DFT results

Mo2N in P63/mmc
functional: HSEsol
unit cell volume (Z = 2): 69.61 Å³

Co5Pd in P-3m1, No. 164
functional: MEAM (force field)
cell volume: 70.86 Å³
number of formula units Z: 1

Zr4MoC5 in R-3m, No. 166
functional: DFT (PBEsol)
unit cell volume (hexagonal axes): 364.3 Å³
number of formula units Z: 3

CsRbH2Br3Cl in C2
functional: PET-OMat-S (machine-learned potential)
unit-cell volume: 542.6 Å³
number of formula units Z: 2
volume per atom: 33.91 Å³

FePdCu2 in I-4m2, No. 119
functional: EAM (force field)
cell volume V: 101.8 Å³
number of formula units Z: 2

calcium fluoride in Fm-3m, No. 225
functional: HSEsol
cell volume V: 157.3 Å³
number of formula units Z: 4

ZnNiO2 in Pmmm, No. 47
functional: DFT (PBEsol)
unit cell volume: 36.86 Å³
number of formula units Z: 1
volume per atom: 9.216 Å³

ZrNi2ZnBi2 in P-4m2
functional: DFT (r2SCAN)
volume of the conventional unit cell: 117.7 Å³
number of formula units Z: 1

BeAg2GeSe4 in Aem2, No. 39
functional: DFT (PBEsol)
volume of the unit cell (32 atoms): 727.9 Å³
volume per atom: 22.75 Å³

RbY2CsS4 in P-6m2, No. 187
functional: DFT (PBEsol)
unit cell volume: 217.1 Å³
number of formula units Z: 1

Ca2RuO3(OH)3 in R3, No. 146
functional: r²SCAN+rVV10
unit cell volume (hexagonal axes, Z = 3): 380.9 Å³

Nb3MoS8 in R3m, No. 160
functional: GFN1-xTB (tight binding)
conventional cell volume (hexagonal axes): 582.1 Å³
number of atoms in the cell: 36

NaAsNCl in R3m, No. 160
functional: DFT (r2SCAN)
conventional cell volume (hexagonal axes, Z = 3): 191.6 Å³

A15 niobium-germanium in Pm-3n, No. 223
functional: r²SCAN+D3
cell volume V: 134.1 Å³
number of formula units Z: 2
volume per atom: 16.76 Å³

chalcopyrite AgAlS2 in I-42d
functional: optB88-vdW
cell volume V: 344.0 Å³
number of atoms in the cell: 16
volume per atom: 21.50 Å³

Sm2OSeF2 in P6_3/m, No. 176
functional: DFT (r2SCAN)
unit cell volume: 613.8 Å³
number of formula units Z: 6

Pb2AcF7 in I4/mmm
functional: r²SCAN+rVV10
unit cell volume: 309.2 Å³
number of formula units Z: 2

LiCaCl3 in C2/c, No. 15
functional: DFT (r2SCAN)
unit-cell volume (Z = 8): 1005 Å³

Mn3Ta2O8 in C2/c
functional: r²SCAN+U
volume of the conventional unit cell (Z = 4): 620.4 Å³

InGa2PAs2 in P3m1, No. 156
functional: CHGNet 0.3.0 (machine-learned potential)
conventional cell volume (Z = 1): 146.2 Å³

Ti2FeIr in P4/mmm, No. 123
functional: mBEEF
cell volume (Z = 1): 55.25 Å³

tetragonal lanthanum oxychloride
functional: revTPSS
cell volume V: 116.7 Å³
number of atoms in the cell: 6
volume per atom: 19.45 Å³

La2ZnO4 in Cmce
functional: DFT (r2SCAN)
conventional cell volume: 393.4 Å³
number of atoms in the cell: 28

SrHfSnS5 in P21/c
functional: DFT (r2SCAN)
volume of the conventional unit cell: 898.6 Å³
number of formula units Z: 4